At the DFT-r2SCAN level, ordered ZnTe₀.₂₅Se₀.₅S₀.₂₅ (I-42m) (absolute temperature 600 K) shows a lattice contribution to the thermal conductivity along a within one grain of size 100 nm of 3.1 W/(m K), an intragrain lattice thermal conductivity along b for a grain size of 100 nm of 3.1 W/(m K) and a κL ∥ c (within one 100 nm grain) of 3.0 W/(m K).

According to DFT-r2SCAN, Sm₂SCl₄ (C2/c) (absolute temperature 300 K) has a lattice contribution to the thermal conductivity along a within one grain of size 100 nm of 0.80 W/(m K), an intragrain lattice thermal conductivity along b for a grain size of 100 nm of 0.81 W/(m K) and a κL ∥ c (within one 100 nm grain) of 1.2 W/(m K).

At the r²SCAN+U level, Zn2MnTeO6 (C2/c) (at 600 K) shows a lattice contribution to the thermal conductivity along a within one grain of size 100 nm of 2.2 W/(m K), an intragrain lattice thermal conductivity along b for a grain size of 100 nm of 3.1 W/(m K) and a κL ∥ c (within one 100 nm grain) of 3.6 W/(m K).

At the r²SCAN+U level, NbMnLaBaO₆ (P1) (absolute temperature 300 K) shows a lattice contribution to the thermal conductivity along a within one grain of size 100 nm of 2.1 W/(m K), an intragrain lattice thermal conductivity along b for a grain size of 100 nm of 1.8 W/(m K) and a κL ∥ c (within one 100 nm grain) of 1.8 W/(m K).